Zr3Tc2Zn (P-3m1), wavelength: 633, thickness: 10 by PBE, for the best-conducting or the mean polarisation -> first plasmon energy E_p (best-conducting or mean polarisation) 14.25 eV
trigonal Cu2 Li2 Na1 S3 (P-3m1) by r²SCAN, for the best-conducting or the mean polarisation -> first plasmon energy E_p (best-conducting or mean polarisation) 1.93 eV
cubic In4 Pd3 Pt1 (Im-3m) by r²SCAN, for the best-conducting or the mean polarisation (remark: above a zero of ε1 at 3.94 eV that is too damped to count) -> first plasmon energy E_p (best-conducting or mean polarisation) 11.57 eV
rhombohedral In1 S2 Ti1 (R-3m) by r²SCAN+rVV10, for the best-conducting or the mean polarisation -> first plasmon energy E_p (best-conducting or mean polarisation) 7.84 eV
trigonal Ba2 N1 Na1 (P-3m1) by r²SCAN+rVV10, for the best-conducting or the mean polarisation -> first plasmon energy E_p (best-conducting or mean polarisation) 1.66 eV
BaCaCuGa (Amm2) by r²SCAN, for the best-conducting or the mean polarisation (remark: above a zero of ε1 at 3.22 eV that is too damped to count) -> first plasmon energy E_p (best-conducting or mean polarisation) 9.51 eV
tetragonal Lu4 S5 (I4/m), wavelength: 633, thickness: 200 by PBEsol, for the best-conducting or the mean polarisation -> first plasmon energy E_p (best-conducting or mean polarisation) 1.90 eV
monoclinic As2 K1 Pt2 (C2/m) by r²SCAN+rVV10, for the best-conducting or the mean polarisation (remark: above a zero of ε1 at 1.58 eV that is too damped to count) -> first plasmon energy E_p (best-conducting or mean polarisation) 13.84 eV
CaNiZnSi (Cmcm), wavelength: 633, thickness: 10 by PBEsol, for the best-conducting or the mean polarisation (remark: above a zero of ε1 at 3.07 eV that is too damped to count) -> first plasmon energy E_p (best-conducting or mean polarisation) 13.95 eV
orthorhombic Na1 Pt1 Sr1 (Pnma), wavelength: 633, thickness: 10 by PBEsol, for the best-conducting or the mean polarisation (remark: above a zero of ε1 at 1.42 eV that is too damped to count) -> first plasmon energy E_p (best-conducting or mean polarisation) 7.57 eV
orthorhombic Li1 Po3 Ra1 (Cmcm) by r²SCAN+rVV10, for the best-conducting or the mean polarisation -> first plasmon energy E_p (best-conducting or mean polarisation) 2.66 eV
trigonal Au4 Sr5 Te3 (P-3m1) by r²SCAN+rVV10, for the best-conducting or the mean polarisation -> first plasmon energy E_p (best-conducting or mean polarisation) 9.95 eV